DFT results

crystal	space group	system	method	remark	result
Cs2Mg(H2P2O7)2·2H2O	P-1, No. 2	electron carriers	HSE06 + SOC	-	(S²σ/τ)_max at T = 300 K 2.9 ×10¹⁰ W/(m K² s); (S²σ/τ)_max at T = 600 K 8.1 ×10¹⁰ W/(m K² s); (S²σ/τ)_max at T = 900 K 15 ×10¹⁰ W/(m K² s)
rubidium hexachloroplumbate	Fm-3m, No. 225	electron carriers	HSE06 + SOC	-	(S²σ/τ)_max at T = 300 K 2.6 ×10¹⁰ W/(m K² s); (S²σ/τ)_max at T = 600 K 6.9 ×10¹⁰ W/(m K² s); (S²σ/τ)_max at T = 900 K 12 ×10¹⁰ W/(m K² s)
Mg3AsN	P4/mbm	holes	r2SCAN + SOC	-	largest ratio of power factor to scattering time at 300 K with a thermopower of at least 100 μV/K in magnitude 4.9 ×10¹⁰ W/(m K² s); largest ratio of power factor to scattering time at 600 K with a thermopower of at least 100 μV/K in magnitude 19 ×10¹⁰ W/(m K² s)
K3ErV2O8	P-3m1	electrons	r2SCAN + SOC	-	(S²σ/τ)_max at T = 300 K 9.4 ×10¹⁰ W/(m K² s); (S²σ/τ)_max at T = 600 K 21 ×10¹⁰ W/(m K² s); (S²σ/τ)_max at T = 900 K 27 ×10¹⁰ W/(m K² s)
CuPt-ordered InGaAs2	R3m	electrons	r2SCAN + SOC	The undoped crystal's own electrons and holes change the coefficient by 10 μV/K or more up to 10¹⁸ per cm³ at 600 K and up to 10¹⁹ at 900 K, and the second set's often at heavier doping and lower temperature too. Those values hang on the gap, and on giving electrons and holes the same relaxation time. r2SCAN usually makes a gap too narrow. HSE06 gives these bands a gap of 0.38 eV	(S²σ/τ)_max at T = 300 K 0.60 ×10¹⁰ W/(m K² s); (S²σ/τ)_max at T = 600 K 2.7 ×10¹⁰ W/(m K² s); (S²σ/τ)_max at T = 900 K 6.6 ×10¹⁰ W/(m K² s)
thallium aluminum fluoride Tl2AlF5	Cmcm, No. 63	electron carriers	r2SCAN + SOC	-	(S²σ/τ)_max at T = 300 K 6.1 ×10¹⁰ W/(m K² s); (S²σ/τ)_max at T = 600 K 20 ×10¹⁰ W/(m K² s); (S²σ/τ)_max at T = 900 K 34 ×10¹⁰ W/(m K² s)
Mg2CaSbAs	P3m1, No. 156	electron carriers	r2SCAN + SOC	-	(S²σ/τ)_max at T = 300 K 20 ×10¹⁰ W/(m K² s); (S²σ/τ)_max at T = 600 K 51 ×10¹⁰ W/(m K² s); (S²σ/τ)_max at T = 900 K 82 ×10¹⁰ W/(m K² s)
ordered inverse spinel zinc orthotitanate	-	free holes	HSE06 + SOC	-	(S²σ/τ)_max at T = 300 K 24 ×10¹⁰ W/(m K² s); (S²σ/τ)_max at T = 600 K 36 ×10¹⁰ W/(m K² s); (S²σ/τ)_max at T = 900 K 36 ×10¹⁰ W/(m K² s)
AlGeTe	R-3m	electrons	HSE06 + SOC	-	(S²σ/τ)_max at T = 300 K 13 ×10¹⁰ W/(m K² s); (S²σ/τ)_max at T = 600 K 37 ×10¹⁰ W/(m K² s); (S²σ/τ)_max at T = 900 K 70 ×10¹⁰ W/(m K² s)
CsYCdSe3	Cmcm	electrons	HSE06 + SOC	-	largest ratio of power factor to scattering time at 300 K with a thermopower of at least 100 μV/K in magnitude 6.8 ×10¹⁰ W/(m K² s); largest ratio of power factor to scattering time at 600 K with a thermopower of at least 100 μV/K in magnitude 22 ×10¹⁰ W/(m K² s)
B2S2O9	C2	holes	HSE06 + SOC	-	(S²σ/τ)_max at T = 300 K 12 ×10¹⁰ W/(m K² s); (S²σ/τ)_max at T = 600 K 19 ×10¹⁰ W/(m K² s); (S²σ/τ)_max at T = 900 K 18 ×10¹⁰ W/(m K² s)
ordered W0.5Mo0.5Te2	Cmm2, No. 35	electron carriers	r2SCAN + SOC	The undoped crystal's own electrons and holes change the coefficient by 10 μV/K or more up to 10¹⁹ per cm³ at 900 K, and the second set's often at heavier doping and lower temperature too. Those values hang on the gap, and on giving electrons and holes the same relaxation time. r2SCAN usually makes a gap too narrow. HSE06 gives these bands a gap of 1.07 eV	(S²σ/τ)_max at T = 300 K 22 ×10¹⁰ W/(m K² s); (S²σ/τ)_max at T = 600 K 51 ×10¹⁰ W/(m K² s); (S²σ/τ)_max at T = 900 K 72 ×10¹⁰ W/(m K² s)